DFT results

## MgNiRh4Ga2 [P4/mmm, tetragonal]
r2SCAN results
average Bader charge of Mg: 1.61 e
average Bader charge of Ni: 0.30 e
average Bader charge of Rh: -0.74 e
average Bader charge of Ga: 0.52 e

## Zn2TeSe [Cm], (010) surface, ending in Zn2TeSe over Zn2TeSe
r2SCAN+rVV10 results
vertical relaxation of surface selenium (negative towards the centre of the slab): 0.05 Å
vertical relaxation of surface tellurium (negative towards the centre of the slab): 0.30 Å

## BaTi2O4 [Pmmn]
r2SCAN+U results
magnetization M: 0.00 μ_B/atom

## BaSr2Ti2O7 [I4/mmm, tetragonal], conduction-band electrons
r2SCAN+SOC results
thermopower S with 1e+18 carriers/cm³ at 600 K: -616 μV K⁻¹
thermopower S with 1e+19 carriers/cm³ at 600 K: -418 μV K⁻¹
thermopower S with 1e+20 carriers/cm³ at 600 K: -223 μV K⁻¹
thermopower S with 1e+21 carriers/cm³ at 600 K: -55 μV K⁻¹

## MnGa3 [Pnma, orthorhombic]
r2SCAN results
avg. Bader vol. (Mn): 13.1 Å3
avg. Bader vol. (Ga): 16.8 Å3

## Zr3Ti2Rh3 [Immm, orthorhombic]
r2SCAN results
Zr 4d PDOS per atom integrated over occupied states: 3.0
centroid of the occupied Zr 4d PDOS (EF = 0): -2.80 eV
Ti 3d PDOS per atom integrated over occupied states: 2.9
centroid of the occupied Ti 3d PDOS (EF = 0): -1.46 eV
Rh 4d PDOS per atom integrated over occupied states: 8.3
centroid of the occupied Rh 4d PDOS (EF = 0): -3.37 eV

## YSc2SnB [P4/mmm, tetragonal], 119Sn Mössbauer resonance
r2SCAN results
Sn isomer shift δ (vs. CaSnO3 or SnO2): 1.69 mm/s
ΔEQ(Sn): -0.51 mm/s
principal component of the electric field gradient at the tin site: 6.18 ×10²¹ V/m²
asymmetry parameter of the electric field gradient at Sn: 0.00

## glassy Si0.5K0.29Na0.21O1.25
r2SCAN+rVV10 results
remark: a learned potential made the glass
mass density: 2.368 g cm⁻³
modulus of elasticity: 40.2 GPa
cation coordination number (mean): 4.94
bond length averaged over all bonds: 2.254 Å
energy of formation: -2.70 eV per atom

## NaLi2Ti4O8 [P-4m2, tetragonal]
r2SCAN results
ρ: 4.09 g cm⁻³
formation energy ΔEcp relative to the most competing phases: 93 meV per atom
cohesive energy of the solid: 5.90 eV per atom
density of states at the Fermi level: 0.23 per eV per atom

## tetragonal lead titanate, Cl at the O position, Wyckoff position 1b at (0.5, 0.5, 0.84)
HSE06 results
remark: further charges may be stable
ZPL position for hole capture by a center of charge 0: 2.32 eV
Franck-Condon shift dFC for capture of a hole by a center of charge 0: 0.87 eV
⟨ħω⟩ (h⁺ capture, initial q = 0): 84 meV
lower bound to the Huang-Rhys S factor for hole capture at a centre in charge state 0: 10.4
ΔEb (classical, nonradiative hole capture, q = 0): 0.60 eV
peak emission energy Eem for hole capture at charge 0 (if radiative): 1.45 eV

## BaTb2Te4 [Pnma, orthorhombic]
r2SCAN+rVV10 results
elastic stiffness C44: 27.9 GPa
elastic stiffness C55: 17.6 GPa
elastic stiffness C66: 23.0 GPa

## KNa2YCl6 [R3]
r2SCAN+rVV10 shifted to the HSE06 gap results
E_onset (direct absorption, α = 1/μm): 6.85 eV
computed absorption onset relative to the band gap: 0.00 eV
E_onset (direct absorption, α = 10/μm): 6.91 eV
direct-transition absorption coefficient α(589 nm): 0.00 per μm
theoretical maximum power conversion efficiency of a 0.5 μm thick solar cell from direct absorption: 0.0 %

## SrCu2As2(101) surface [I4/mmm, tetragonal], top layer As, then Cu
r2SCAN results
vacuum work function: 4.66 eV

## SrPdSi(221) surface [P2_13, cubic]
r2SCAN results
γ_surf: 1.13 J m⁻²

## CdSbP [C2, monoclinic]
r2SCAN+rVV10 results
Cd-projected mean phonon frequency: 88 1/cm
Sb-projected mean phonon frequency: 118 1/cm
P-projected mean phonon frequency: 276 1/cm

## TaVRhIr [I-4m2]
r2SCAN+SOC results
MAE density: 0.87 MJ/m³
MAE: 0.32 meV per magnetic atom

## RbZnP [P-6m2, hexagonal], same cell size and shape as KZnP
HSE06 results
computed band gap Eg: 1.74 eV

## NaCaMn2(HPO4)2(PO4) [C2/c]
HSE06 results
computed band gap Eg: 5.29 eV

## FeCo4Al [C2/m, monoclinic]
r2SCAN+rVV10 results
incompressibility: 185 GPa

## Nd3PuN4 [P2/c, monoclinic]
r2SCAN results
NN Pu–N separation: 2.44 Å
NN Nd–N separation: 2.53 Å

## Sr2CuPdO5 [Cmc21]
r2SCAN+U results
NN Cu–O separation: 1.82 Å
NN Pd–O separation: 2.00 Å
NN Sr–O separation: 2.50 Å

## Ta2V2GeSi [P4mm, tetragonal]
r2SCAN results
computed band gap Eg: 0.00 eV

## delta-germanium disulfide [I4_1/acd, tetragonal], Ge self-interstitial
r2SCAN+rVV10 with HSE06 band edges results
remark: further charges may be stable
ZPL position for hole capture by a center of charge +1: 1.92 eV
Franck-Condon shift dFC for capture of a hole by a center of charge +1: 0.95 eV
⟨ħω⟩ (h⁺ capture, initial q = +1): 27 meV
lower bound to the Huang-Rhys S factor for hole capture at a centre in charge state +1: 35.6
ΔEb (classical, nonradiative hole capture, q = +1): 0.25 eV
peak emission energy Eem for hole capture at charge +1 (if radiative): 0.98 eV

## silver metagermanate [P2_12_12_1, orthorhombic], neutral vacant O site, lattice site 4a (0.15 0.92 0.96), μ_O at the O-rich limit
r2SCAN results
formation energy: 2.13 eV